Compound, Space group, Functional, Peak p-type ZT at 600 K with the lattice thermal conductivity scaled from 300 K
chalcopyrite ZnSiAs₂, -, "derived from AMSET without the carriers' screening of phonons (r2SCAN's bands fitted to HSE06's, with spin-orbit coupling), and from the phonons' Boltzmann equation (r2SCAN)", 0.182
TlInS₂-III, -, "derived from AMSET without the carriers' screening of phonons (r2SCAN's bands fitted to HSE06's, with spin-orbit coupling), and from the phonons' Boltzmann equation (r2SCAN+rVV10)", 0.35
orthorhombic SrCuScTe₃, "Cmcm, No. 63", "derived from AMSET without the carriers' screening of phonons (r2SCAN's bands fitted to HSE06's, with spin-orbit coupling), and from the phonons' Boltzmann equation (r2SCAN+rVV10)", 0.283